DFT results

crystal	symmetry	method	cell volume (hexagonal axes) [Å³]	number of atoms in the cell	volume per atom [Å³]
rhombohedral BiAlO3	R3c	HSE06+D3	320.7	30	10.69